DFT results

crystal & symmetry & functional & K/G & speed of sound (longitudinal) [km s⁻¹] & v$_t$ [km s⁻¹] & mean acoustic wave velocity [km s⁻¹] & Debye temperature (Θ$_D$) [K] & minimum lattice thermal conductivity [W/(m K)] \\
\hline
Rb$_2$Li$_{14}$Pb$_3$O$_{14}$ & Immm, #71 & r2SCAN & 1.76 & 5.32 & 3.03 & 3.36 & 447 & 1.3 \\